Simulation summary

Formula & Space group & Functional & Remark & Total spin moment per formula unit [μB] \\
\hline
CaGeBr$_4$ & R$\bar{3}$m, no. 166 & HSE06+D3 & - & 0.00 \\
CrPt4 & I4/m & WC & not the ground state & 2.15 \\